First-principles data

Ta3N5(110) covered by Cu(111) / r2SCAN+rVV10 (remark: this method failed its lab check) / work of separation W_sep 1.45 J/m² / adhesion work (no more than twice the surface energy of the metal) 1.45 J/m² / Young's contact angle 102 °
corundum-structured Al2O3(11−20) covered by Mo(110) / r2SCAN+rVV10 (remark: this method failed a lab check: a work of adhesion's change between two substrates) / work of separation W_sep 2.11 J/m² / adhesion work (no more than twice the surface energy of the metal) 2.11 J/m² / Young's contact angle 112 °
rhombohedral CdCl2(0001) on top of tetragonal MnF2(100) / r2SCAN+rVV10 / work of separation W_sep 0.216 J/m² / shortest interfacial contact distance 2.95 Å / interface dipole (ID) -0.277 eV
I4/mcm W5Si3(101) on P63/mmc Os(0001) / r2SCAN+rVV10 / work of separation W_sep 5.41 J/m² / shortest interfacial contact distance 2.46 Å / interfacial contact potential -0.67 eV
I4/mmm In(101) on Fd-3m Ag2MoO4(111) / r2SCAN+rVV10 (remark: this method failed a lab check: work of separation) / work of separation W_sep 1.30 J/m²
tetragonal In(001) on top of orthorhombic AuSn4(010) / r2SCAN+rVV10 / work of separation W_sep 0.84 J/m² / shortest interfacial contact distance 2.83 Å / interfacial contact potential -0.34 eV
Fm-3m HgF2(100) on R-3m CaCN2(01-12) / r2SCAN+rVV10 / work of separation W_sep 1.18 J/m² / shortest interfacial contact distance 2.13 Å / interface dipole (ID) 2.30 eV
hexagonal VB2(10-12) on top of cubic V3Si(100) / r2SCAN+rVV10 / work of separation W_sep 4.57 J/m² / shortest interfacial contact distance 2.01 Å / interfacial contact potential 1.44 eV
cubic CsF(100) on top of hexagonal MoTe2(0001) / r2SCAN+rVV10 / work of separation W_sep 0.230 J/m² / shortest interfacial contact distance 3.94 Å / interface dipole (ID) -0.237 eV
orthorhombic RuP2(010) on top of rhombohedral SrZrN2(10-14) / r2SCAN+rVV10 / work of separation W_sep 1.10 J/m² / shortest interfacial contact distance 1.64 Å / interface dipole (ID) 2.66 eV
hexagonal MnAs(10-10) on top of cubic HoRh(110) / r2SCAN+rVV10 / work of separation W_sep 2.34 J/m² / shortest interfacial contact distance 2.51 Å / interfacial contact potential 1.15 eV
cubic GaSb(110) on top of monoclinic ZrSe3(001) / r2SCAN+rVV10 / work of separation W_sep 0.156 J/m² / shortest interfacial contact distance 2.43 Å / interface dipole (ID) -0.553 eV
cubic LaMg(110) on top of cubic ScAuSn(110) / r2SCAN+rVV10 (remark: this method failed a lab check: work of separation) / work of separation W_sep 2.18 J/m²
P6422 TaSi2(10-10) on I41/amd TbVO4(100) / r2SCAN+rVV10 (remark: this method failed a lab check: work of separation) / work of separation W_sep 1.57 J/m²
hexagonal Ti(10-10) on top of cubic TiN(100) / r2SCAN+rVV10 / work of separation W_sep 3.60 J/m² / shortest interfacial contact distance 2.01 Å / interfacial contact potential 1.14 eV
P-3m1 La2O3(0001) on Pmn21 Ag3AsS4(010) / r2SCAN+rVV10 / work of separation W_sep 0.61 J/m² / shortest interfacial contact distance 2.31 Å / interface dipole (ID) -0.57 eV